Calculated properties

Crystal & Symmetry & Functional & Result \\
\hline
Zr3Ti3CoZn2 & P-62m & GGA-PBE & conventional cell volume 161.1 Å³; number of formula units Z 1 \\
LiAlSi$_{2}$O$_{6}$ & C222, orthorhombic & GGA-PBEsol & conventional cell volume 263.5 Å³; number of atoms in the cell 20; volume per atom 13.17 Å³ \\
In$_{2}$BSb$_{3}$ & P3m1, trigonal & r2SCAN+SOC & conventional cell volume 353.2 Å³; number of atoms in the cell 12 \\
NaCuMnTe$_{2}$ & P3m1, trigonal & SevenNet-0 (machine-learned potential) & conventional cell volume 130.6 Å³; number of formula units Z 1 \\
KSbSe$_{2}$ & P-1, triclinic & revPBE+D3 & conventional cell volume (Z = 4) 466.6 Å³ \\
TlYGeSe$_{3}$ & P2$_{1}$/m, monoclinic & r2SCAN+rVV10 & conventional cell volume 344.9 Å³; number of atoms in the cell 12 \\
Y$_{2}$ZrS$_{5}$ & Pnma, orthorhombic & r²SCAN & conventional cell volume 653.4 Å³; number of formula units Z 4; volume per atom 20.42 Å³ \\
Er3NiRhSi4 & P-6 & r2SCAN+rVV10 & conventional cell volume 163.0 Å³; number of formula units Z 1 \\